First-principles data

We ran DFT (r2SCAN) on Mg2NSb (P63/mmc) and found that its energy above hull is 33 meV/atom, its cohesive energy is 3.35 eV/atom, its states at Fermi level is 0.10 per eV per atom, its unenhanced Sommerfeld coefficient is 0.92 mJ/(mol K²), its density is 4.59 g/cm³ and its formation energy with spin-orbit coupling is -0.666 eV/atom.
We ran r2SCAN+rVV10 on amorphous silicon calcium aluminum oxynitride (Si0.57Ca0.22Al0.21O1.198N0.318) (remark: a learned potential made the glass) and found that its vibrational entropy at 300 K is 1.76 k_B per atom and its zero-point energy is 94.9 meV/atom.
We ran PBEsol+DMFT on CuPdSn (P4/nmm) and found that its electronic heat capacity coefficient γ is 3.183 mJ/(mol K²).
We ran DFT (r2SCAN) on CaMg2Pt2 (I4/mmm) and found that its energy above hull is 43 meV/atom, its cohesive energy is 4.22 eV/atom, its states at Fermi level is 0.34 per eV per atom, its unenhanced Sommerfeld coefficient is 4.00 mJ/(mol K²), its density is 7.77 g/cm³ and its formation energy with spin-orbit coupling is -0.806 eV/atom.
When LiHo3Ge2O8F2 (C2/c) is calculated with DFT (r2SCAN), the isochoric heat capacity (50 K) is 54 J/(mol K), the isochoric heat capacity (100 K) is 139 J/(mol K), the isochoric heat capacity (200 K) is 251 J/(mol K), the isochoric heat capacity (298 K) is 309 J/(mol K), the isochoric heat capacity (600 K) is 370 J/(mol K) and the isochoric heat capacity (1000 K) is 387 J/(mol K).
When Pd3Ga7 with 2 of 6 Pd atoms replaced by Pt and 4 of 14 Ga atoms by Pb is calculated with DFT (r2SCAN) (remark: it fails the test of stability), the volume change on forming from the elements is -5.87 %, the heat of formation is -0.337 eV/atom and the energy above competing phases is 0.12 eV/atom.
When As5SSr8 (I-4) is calculated with r2SCAN+rVV10, the energy above hull is 22 meV/atom, the cohesive energy is 3.93 eV/atom, the states at Fermi level is 0.56 per eV per atom, the unenhanced Sommerfeld coefficient is 18.5 mJ/(mol K²) and the density is 4.49 g/cm³.
When CaBi4Cu3O12 (Im-3) is calculated with DFT (r2SCAN), the energy above hull is 123 meV/atom, the cohesive energy is 3.99 eV/atom, the states at Fermi level is 0.10 per eV per atom, the unenhanced Sommerfeld coefficient is 5.0 mJ/(mol K²), the density is 7.90 g/cm³ and the formation energy with spin-orbit coupling is -1.044 eV/atom.
We ran DFT (r2SCAN) on L12 TaIr3 (Pm-3m) and found that its specific heat at 300 K is 0.129 J/(g K) and its electrons part of heat capacity is 0.8 J/(mol K).
When Cu2AuIn (Pmmn) is calculated with DFT (r2SCAN), the energy above hull is 60 meV/atom, the cohesive energy is 3.48 eV/atom, the states at Fermi level is 0.29 per eV per atom, the unenhanced Sommerfeld coefficient is 2.68 mJ/(mol K²), the density is 11.88 g/cm³ and the formation energy with spin-orbit coupling is -0.089 eV/atom.
We ran DFT (r2SCAN) on Ba3Cu3Zn8 (Immm) and found that its energy above hull is 72 meV/atom, its cohesive energy is 2.25 eV/atom, its states at Fermi level is 0.51 per eV per atom, its unenhanced Sommerfeld coefficient is 16.8 mJ/(mol K²) and its density is 6.10 g/cm³.
We ran DFT (r2SCAN) on the CoSn phase and found that its volume change on forming from the elements is -13.07 %, its heat of formation is -2.34 kJ/mol, its energy above competing phases is -1.94 kJ/mol, its Young's modulus is 207.100 GPa, its bulk modulus is 143.8 GPa and its shear modulus is 82.2 GPa.
We ran DFT (r2SCAN) on Fe6Ge2N (P4/mmm) and found that its energy above hull is 87 meV/atom, its cohesive energy is 4.51 eV/atom, its states at Fermi level is 0.44 per eV per atom, its unenhanced Sommerfeld coefficient is 9.36 mJ/(mol K²) and its density is 7.77 g/cm³.
We ran r2SCAN+U on Sr2InWO6 (P21/c) and found that its vibrational entropy (50 K) is 18 J/(mol K), its vibrational entropy (100 K) is 66 J/(mol K), its vibrational entropy (200 K) is 160 J/(mol K), its vibrational entropy (298 K) is 235 J/(mol K), its vibrational entropy (600 K) is 391 J/(mol K) and its vibrational entropy (1000 K) is 513 J/(mol K).
We ran DFT (r2SCAN) on B2C2Sr (I4/mcm) (remark: doubtful: differences from other cells or methods may come from unequal k-meshes, smearings or other settings) and found that its mean linear thermal expansion coefficient at 300 K is 6.092 10⁻⁶/K, its mean Grüneisen parameter at 300 K is 1.069, its heat capacity at constant pressure at 300 K is 70.20 J/(mol K) and its entropy at 298.15 K is 64.05 J/(mol K).
We ran r2SCAN+rVV10 on Sb4SeY5 (Immm) and found that its energy above hull is 4 meV/atom, its cohesive energy is 5.11 eV/atom, its states at Fermi level is 0.22 per eV per atom, its unenhanced Sommerfeld coefficient is 5.2 mJ/(mol K²), its density is 5.91 g/cm³ and its formation energy with spin-orbit coupling is -1.547 eV/atom.
We ran DFT (r2SCAN) on Ag6Si2Y (P4/mmm) and found that its energy above hull is 30 meV/atom, its cohesive energy is 3.61 eV/atom, its states at Fermi level is 0.30 per eV per atom, its unenhanced Sommerfeld coefficient is 6.30 mJ/(mol K²) and its density is 8.16 g/cm³.
We ran DFT (r2SCAN) on InRh2Sn2 (Pmmn) and found that its energy above hull is 44 meV/atom, its cohesive energy is 4.39 eV/atom, its states at Fermi level is 0.42 per eV per atom, its unenhanced Sommerfeld coefficient is 5.00 mJ/(mol K²), its density is 9.55 g/cm³ and its formation energy with spin-orbit coupling is -0.426 eV/atom.
We ran DFT (r2SCAN) on Ba2Ga5Ir2 (P4/mmm) and found that its energy above hull is 56 meV/atom, its cohesive energy is 4.17 eV/atom, its states at Fermi level is 0.55 per eV per atom, its unenhanced Sommerfeld coefficient is 11.70 mJ/(mol K²), its density is 7.15 g/cm³ and its formation energy with spin-orbit coupling is -0.553 eV/atom.
When LaPdSc2 (P4/mmm) is calculated with DFT (r2SCAN), the energy above hull is 85 meV/atom, the cohesive energy is 4.43 eV/atom, the states at Fermi level is 0.53 per eV per atom, the unenhanced Sommerfeld coefficient is 5.00 mJ/(mol K²) and the density is 5.84 g/cm³.
When Cs3Pu2Te6Th (C2/m) is calculated with r2SCAN+rVV10, the energy above hull is 0.0 meV/atom, the cohesive energy is 4.08 eV/atom, the states at Fermi level is 0.62 per eV per atom, the unenhanced Sommerfeld coefficient is 17.5 mJ/(mol K²) and the density is 6.31 g/cm³.
When Ti3Se4 (C2/m) (+1.5% uniaxial strain along [001], other dimensions held) is calculated with PBEsol+DMFT, the electronic heat capacity coefficient γ is 24.108 mJ/(mol K²).
We ran r2SCAN+rVV10 on a-La0.53Al0.29Sr0.18O1.41 (remark: a learned potential made the glass) and found that its vibrational entropy at 300 K is 2.84 k_B per atom and its zero-point energy is 60.0 meV/atom.
We ran DFT (r2SCAN) on Ba4O19Re6 (I23) and found that its energy above hull is 9 meV/atom, its cohesive energy is 5.92 eV/atom, its states at Fermi level is 0.34 per eV per atom, its unenhanced Sommerfeld coefficient is 23.2 mJ/(mol K²), its density is 7.90 g/cm³ and its formation energy with spin-orbit coupling is -2.209 eV/atom.
When B2Co2Y (I4/mmm) is calculated with DFT (r2SCAN), the isochoric heat capacity (50 K) is 11.5 J/(mol K), the isochoric heat capacity (100 K) is 39.0 J/(mol K), the isochoric heat capacity (200 K) is 76.5 J/(mol K), the isochoric heat capacity (298 K) is 96.5 J/(mol K), the isochoric heat capacity (600 K) is 116.0 J/(mol K) and the isochoric heat capacity (1000 K) is 121.5 J/(mol K).
We ran DFT (r2SCAN) on OPb3Zr5 (P63/mcm) and found that its isochoric heat capacity (50 K) is 79.2 J/(mol K), its isochoric heat capacity (100 K) is 155.7 J/(mol K), its isochoric heat capacity (200 K) is 202.5 J/(mol K), its isochoric heat capacity (298 K) is 214.2 J/(mol K), its isochoric heat capacity (600 K) is 221.4 J/(mol K) and its isochoric heat capacity (1000 K) is 223.2 J/(mol K).
We ran DFT (r2SCAN) on As3Sc4Se (Pm-3m) and found that its energy above hull is 8 meV/atom, its cohesive energy is 5.10 eV/atom, its states at Fermi level is 0.24 per eV per atom, its unenhanced Sommerfeld coefficient is 4.48 mJ/(mol K²) and its density is 4.92 g/cm³.
We ran r2SCAN+U on MgMn3O7 (R-3) and found that its vibrational entropy (50 K) is 6 J/(mol K), its vibrational entropy (100 K) is 25 J/(mol K), its vibrational entropy (200 K) is 85 J/(mol K), its vibrational entropy (298 K) is 150 J/(mol K), its vibrational entropy (600 K) is 306 J/(mol K) and its vibrational entropy (1000 K) is 437 J/(mol K).
We ran PBEsol+DMFT on PdPtScZn (F-43m) and found that its electronic heat capacity coefficient γ is 4.916 mJ/(mol K²).
We ran DFT (r2SCAN) on MgNSnY2 (P4/mmm) and found that its energy above hull is 126 meV/atom, its cohesive energy is 4.66 eV/atom, its states at Fermi level is 0.39 per eV per atom, its unenhanced Sommerfeld coefficient is 4.55 mJ/(mol K²), its density is 5.47 g/cm³ and its formation energy with spin-orbit coupling is -1.065 eV/atom.
We ran DFT (r2SCAN) on MnSc2Si2 (C2/m) and found that its energy above hull is 1 meV/atom, its cohesive energy is 4.88 eV/atom, its states at Fermi level is 0.31 per eV per atom, its unenhanced Sommerfeld coefficient is 3.70 mJ/(mol K²) and its density is 3.89 g/cm³.
When Ca4Fe (Pm-3m) (fixed Ca4Pt cell) is calculated with PBEsol+DMFT, the electronic heat capacity coefficient γ is 17.730 mJ/(mol K²).